Simulation summary

Crystal & Space group & System & Theory & Remark & Result \\
\hline
As$_3$BiLa$_2$Rh$_4$ & No. 115 & - & r2SCAN & - & number of electrons in occupied 6s states per Bi atom 1.7; occupied Bi 6s band center relative to the Fermi level -11.49 eV; number of electrons in occupied 6p states per Bi atom 3.0; occupied Bi 6p band center relative to the Fermi level -4.05 eV; number of electrons in occupied 4s states per As atom 1.6; occupied As 4s band center relative to the Fermi level -11.75 eV \\
Ba$_3$BiIrO$_9$Ru(010) surface & No. 9 & top layer a half layer of Ba$_2$Bi$_2$O$_2$, then 4 O & r2SCAN & - & mean in-plane tensile surface stress 1.2 N/m \\
CdF$_4$Pd & No. 140 & - & HSE06 & - & calculated VBM–CBM gap 3.37 eV \\
NiPdW & No. 63 & - & r2SCAN & - & principal component of the electric field gradient at the palladium site 3.60 ×10²¹ V/m²; Pd-site field-gradient asymmetry parameter 0.88; absolute value of eQV_zz/h at the palladium nucleus 57.4 MHz; highest pure quadrupole resonance frequency of palladium 15.5 MHz \\
BGeLaO$_5$ stillwellite & No. 144 & - & r2SCAN & - & powder SHG coefficient 0.92 pm/V; maximum SHG coefficient d for parallel pump and harmonic polarizations 1.34 pm/V; Miller's delta 0.062 pm/V \\
Gd$_3$OSc & No. 221 & - & PBEsol & not the ground state; without LO-TO splitting & ω$_{max}$(Γ) 321 cm⁻¹ \\
AsB$_4$BiSb$_2$ & No. 38 & - & GW (G0W0 from HSE06) & - & calculated direct gap E$_g$,dir 1.130 eV; median ħω of optical transitions 5.391 eV \\
Ca4ZnTe5 & R-3m & - & HSE06 & - & calculated direct gap E$_g$,dir 2.170 eV \\